First-principles data

Ba2Cu5S6Y in C2/m, valence-band holes by HSE06 with spin–orbit coupling -> thermopower S with 1e+18 carriers/cm³ at 300 K 498 μV/K, thermopower S with 1e+19 carriers/cm³ at 300 K 303 μV/K, thermopower S with 1e+20 carriers/cm³ at 300 K 137 μV/K, thermopower S with 1e+21 carriers/cm³ at 300 K 51 μV/K
LaCoSn3 in I4mm by r²SCAN -> B0 79 GPa
TlCu3In6SiTe13 in P1 by r2SCAN+rVV10 -> cell volume per atom 32.8 A^3/atom
Cu6NbWTe8 in P-4m2 by r2SCAN+rVV10 -> μ_Nb 0.07 μ_B, μ_W 0.46 μ_B
CuLa3O5 in P1 by r²SCAN -> enthalpy of formation -3.08 eV atom⁻¹
CuGd2O4 in Cmce by r²SCAN -> electron DOS effective mass 3.1 mₑ, conduction band effective density of states Nc at 300 K 1.3e+20 per cm³, spacing of the two lowest conduction bands in the spin channel of the CBM 3.59 eV, effective mass of a hole (m*h) 0.60 mₑ, hole DOS mass mdh 2.8 mₑ, effective DOS Nv (T = 300 K) 1.2e+20 per cm³
Mo (100)/rhombohedral Al2O3 (01-12) interface by r2SCAN+rVV10 (remark: this method failed a lab check: work of separation) -> work of separation per unit area 1.98 J/m²
PbS2 in P-3m1 by r2SCAN+rVV10 -> shear modulus μ 15 GPa, E 40 GPa
In5Sn3 in P4/mmm by r²SCAN -> DOS at the Fermi level (SOC included) 0.46 per eV per atom
AgLaO8Se2(001) surface in P-1, outermost layer O, subsurface O and O, from the bulk band edges by HSE06 -> surface ionization energy 7.93 eV
RuTa2Ti in I4/mmm by PET-MAD-S 1.6 (machine-learned potential) -> wavenumber of the lowest-lying optical phonon at the Brillouin zone centre (negative if imaginary) 119.4 1/cm
Mo4Co2CuNi in Pmm2 by GGA-PBEsol -> enthalpy of formation 0.05 eV atom⁻¹